| formula | symmetry | case | method | result |
|---|---|---|---|---|
| monoclinic Cd3 S1 Se2 | Cc | - | Boltzmann equation in r²SCAN | average lattice thermal conductivity at 300 K from the Boltzmann transport equation with r2SCAN 6.70 W m-1 K-1; r2SCAN BTE phonon thermal conductivity κ_ph in the direction of poorest heat conduction at 300 K 6.29 W m-1 K-1; lattice thermal conductivity anisotropy ratio κ_max/κ_min at 300 K (BTE, r2SCAN) 1.12; mean ratio of phonon line width to phonon frequency at 300 K (DFT-BTE, r2SCAN) 2.54 % |
| orthorhombic Ba1 Cu1 S3 Sc1 | Cmcm | - | Boltzmann equation in r²SCAN | average lattice thermal conductivity at 300 K from the Boltzmann transport equation with r2SCAN 3.15 W m-1 K-1; r2SCAN BTE phonon thermal conductivity κ_ph in the direction of poorest heat conduction at 300 K 2.37 W m-1 K-1; lattice thermal conductivity anisotropy ratio κ_max/κ_min at 300 K (BTE, r2SCAN) 1.82; mean ratio of phonon line width to phonon frequency at 300 K (DFT-BTE, r2SCAN) 2.18 %; ratio of coherence conductivity κ_c to total lattice thermal conductivity κ_L at 300 K (BTE with the r2SCAN functional) 5.81 % |
| tetragonal ordered Cd0.75Zn0.25S | I-42m | temperature: 300, grain: 20 | Boltzmann equation in r²SCAN | average lattice thermal conductivity at 300 K from the Boltzmann transport equation with r2SCAN 9.38 W m-1 K-1; r2SCAN BTE phonon thermal conductivity κ_ph in the direction of poorest heat conduction at 300 K 8.83 W m-1 K-1; lattice thermal conductivity anisotropy ratio κ_max/κ_min at 300 K (BTE, r2SCAN) 1.09; mean ratio of phonon line width to phonon frequency at 300 K (DFT-BTE, r2SCAN) 0.85 %; ratio of coherence conductivity κ_c to total lattice thermal conductivity κ_L at 300 K (BTE with the r2SCAN functional) 0.89 %; average lattice thermal conductivity at 300 K for a grain size of 20 nm (r2SCAN) 2.04 W m-1 K-1 |